Computed values

- Li4PaO5 (space group I4/m): DFT (r2SCAN) energy above the ground-state hull 63 meV per atom, cohesive energy of the solid 5.25 eV atom⁻¹, electronic density of states at the Fermi level N(E_F) 0.33 per eV per atom, bare Sommerfeld coefficient 7.7 mJ/(mol K²), theoretical density 5.49 g/cm³, E_form (SOC) -2.594 eV atom⁻¹
- HfPdAs (space group #139): DFT (r2SCAN) energy above the ground-state hull 107 meV per atom, cohesive energy of the solid 5.28 eV atom⁻¹, electronic density of states at the Fermi level N(E_F) 0.36 per eV per atom, bare Sommerfeld coefficient 2.52 mJ/(mol K²), theoretical density 11.65 g/cm³, E_form (SOC) -0.829 eV atom⁻¹
- Sc4GeSe2S (space group #10): DFT (r2SCAN) energy above the ground-state hull 13 meV per atom, cohesive energy of the solid 5.22 eV atom⁻¹, electronic density of states at the Fermi level N(E_F) 0.38 per eV per atom, bare Sommerfeld coefficient 7.12 mJ/(mol K²), theoretical density 4.61 g/cm³
- NiRu2PtAl4 (space group #166): DFT (r2SCAN) energy above the ground-state hull 46 meV per atom, cohesive energy of the solid 5.51 eV atom⁻¹, electronic density of states at the Fermi level N(E_F) 0.37 per eV per atom, bare Sommerfeld coefficient 7.04 mJ/(mol K²), theoretical density 8.98 g/cm³, E_form (SOC) -0.842 eV atom⁻¹
- NbPt3Al2 (space group #123): DFT (r2SCAN) energy above the ground-state hull 70 meV per atom, cohesive energy of the solid 6.02 eV atom⁻¹, electronic density of states at the Fermi level N(E_F) 0.46 per eV per atom, bare Sommerfeld coefficient 6.48 mJ/(mol K²), theoretical density 13.58 g/cm³, E_form (SOC) -0.884 eV atom⁻¹
- BaZnIn (space group #194): DFT (r2SCAN) energy above the ground-state hull 60 meV per atom, cohesive energy of the solid 2.38 eV atom⁻¹, electronic density of states at the Fermi level N(E_F) 0.25 per eV per atom, bare Sommerfeld coefficient 1.80 mJ/(mol K²), theoretical density 5.65 g/cm³
- BaInBi3 (space group #31): r2SCAN+rVV10 energy above the ground-state hull 118 meV per atom, cohesive energy of the solid 2.90 eV atom⁻¹, electronic density of states at the Fermi level N(E_F) 0.47 per eV per atom, bare Sommerfeld coefficient 5.55 mJ/(mol K²), theoretical density 8.21 g/cm³, E_form (SOC) -0.405 eV atom⁻¹
- SbSe2 (space group #63): r2SCAN+rVV10 energy above the ground-state hull 93 meV per atom, cohesive energy of the solid 2.88 eV atom⁻¹, electronic density of states at the Fermi level N(E_F) 0.44 per eV per atom, bare Sommerfeld coefficient 3.15 mJ/(mol K²), theoretical density 6.01 g/cm³, E_form (SOC) -0.143 eV atom⁻¹
- Sc3HfAl8 (space group #156): DFT (r2SCAN) energy above the ground-state hull 12 meV per atom, cohesive energy of the solid 4.45 eV atom⁻¹, electronic density of states at the Fermi level N(E_F) 0.47 per eV per atom, bare Sommerfeld coefficient 13.2 mJ/(mol K²), theoretical density 4.14 g/cm³, E_form (SOC) -0.514 eV atom⁻¹
- LaY2Ni (space group #123): DFT (r2SCAN) energy above the ground-state hull 69 meV per atom, cohesive energy of the solid 4.33 eV atom⁻¹, electronic density of states at the Fermi level N(E_F) 1.11 per eV per atom, bare Sommerfeld coefficient 10.48 mJ/(mol K²), theoretical density 5.72 g/cm³
- Rh2Te (space group #189): DFT (r2SCAN) energy above the ground-state hull 82 meV per atom, cohesive energy of the solid 4.57 eV atom⁻¹, electronic density of states at the Fermi level N(E_F) 0.38 per eV per atom, bare Sommerfeld coefficient 2.70 mJ/(mol K²), theoretical density 11.04 g/cm³, E_form (SOC) -0.167 eV atom⁻¹
- Pd2Bi5 (space group #15): r2SCAN+rVV10 energy above the ground-state hull 77 meV per atom, cohesive energy of the solid 3.20 eV atom⁻¹, electronic density of states at the Fermi level N(E_F) 0.45 per eV per atom, bare Sommerfeld coefficient 7.42 mJ/(mol K²), theoretical density 11.58 g/cm³, E_form (SOC) -0.083 eV atom⁻¹
- CaAlSi2 (space group #62): DFT (r2SCAN) energy above the ground-state hull 123 meV per atom, cohesive energy of the solid 4.01 eV atom⁻¹, electronic density of states at the Fermi level N(E_F) 0.37 per eV per atom, bare Sommerfeld coefficient 3.48 mJ/(mol K²), theoretical density 2.61 g/cm³
- CaLa2Co (space group R-3m): DFT (r2SCAN) energy above the ground-state hull 92 meV per atom, cohesive energy of the solid 3.62 eV atom⁻¹, electronic density of states at the Fermi level N(E_F) 0.95 per eV per atom, bare Sommerfeld coefficient 8.96 mJ/(mol K²), theoretical density 4.50 g/cm³
- MnRh3Ga4 (space group #123): DFT (r2SCAN) energy above the ground-state hull 41 meV per atom, cohesive energy of the solid 4.44 eV atom⁻¹, electronic density of states at the Fermi level N(E_F) 0.27 per eV per atom, bare Sommerfeld coefficient 5.04 mJ/(mol K²), theoretical density 9.76 g/cm³
- Ca3Zn2Ge2 (space group C2/m): DFT (r2SCAN) energy above the ground-state hull 65 meV per atom, cohesive energy of the solid 2.97 eV atom⁻¹, electronic density of states at the Fermi level N(E_F) 0.36 per eV per atom, bare Sommerfeld coefficient 6.02 mJ/(mol K²), theoretical density 4.04 g/cm³
- BaNiSi (space group #198): DFT (r2SCAN) energy above the ground-state hull 25 meV per atom, cohesive energy of the solid 4.30 eV atom⁻¹, electronic density of states at the Fermi level N(E_F) 0.23 per eV per atom, bare Sommerfeld coefficient 1.62 mJ/(mol K²), theoretical density 5.50 g/cm³
- TiMnIrZn (space group #216): DFT (r2SCAN) energy above the ground-state hull 29 meV per atom, cohesive energy of the solid 4.64 eV atom⁻¹, electronic density of states at the Fermi level N(E_F) 0.59 per eV per atom, bare Sommerfeld coefficient 5.52 mJ/(mol K²), theoretical density 10.43 g/cm³, E_form (SOC) -0.512 eV atom⁻¹
- La3YCu4 (space group #123): DFT (r2SCAN) energy above the ground-state hull 49 meV per atom, cohesive energy of the solid 4.07 eV atom⁻¹, electronic density of states at the Fermi level N(E_F) 0.69 per eV per atom, bare Sommerfeld coefficient 13.12 mJ/(mol K²), theoretical density 6.77 g/cm³
- RhPtSi (space group #216): DFT (r2SCAN) energy above the ground-state hull 0.0 meV per atom, cohesive energy of the solid 6.13 eV atom⁻¹, electronic density of states at the Fermi level N(E_F) 0.31 per eV per atom, bare Sommerfeld coefficient 2.19 mJ/(mol K²), theoretical density 12.2 g/cm³, E_form (SOC) -0.847 eV atom⁻¹
- Ca2Pd3PtGe4 (space group P-4m2): DFT (r2SCAN) energy above the ground-state hull 35 meV per atom, cohesive energy of the solid 4.49 eV atom⁻¹, electronic density of states at the Fermi level N(E_F) 0.44 per eV per atom, bare Sommerfeld coefficient 10.4 mJ/(mol K²), theoretical density 7.83 g/cm³, E_form (SOC) -0.719 eV atom⁻¹
- V5Si2P (space group #140): DFT (r2SCAN) energy above the ground-state hull 62 meV per atom, cohesive energy of the solid 5.17 eV atom⁻¹, electronic density of states at the Fermi level N(E_F) 0.73 per eV per atom, bare Sommerfeld coefficient 13.76 mJ/(mol K²), theoretical density 5.56 g/cm³
- ordered In0.5Ga1.5Sn (space group #65): DFT (r2SCAN) energy above the ground-state hull 178 meV per atom, cohesive energy of the solid 2.73 eV atom⁻¹, electronic density of states at the Fermi level N(E_F) 0.42 per eV per atom, bare Sommerfeld coefficient 2.97 mJ/(mol K²), theoretical density 6.88 g/cm³, E_form (SOC) 0.181 eV atom⁻¹
- Sc5Ni2Ag (space group I4/mcm): DFT (r2SCAN) energy above the ground-state hull 28 meV per atom, cohesive energy of the solid 4.35 eV atom⁻¹, electronic density of states at the Fermi level N(E_F) 0.85 per eV per atom, bare Sommerfeld coefficient 16.08 mJ/(mol K²), theoretical density 4.82 g/cm³